Simulation summary

Calculations on Sn2LiAg3H4 (C2) with DFT-PBE yield a unit cell volume of 305.2 Å³ and a number of atoms in the cell of 20.
Calculations on Ni3Cu3Sn2 (Pmmm) with PET-OMat-S (machine-learned potential) yield a volume of the conventional unit cell (8 atoms) of 108.5 Å³.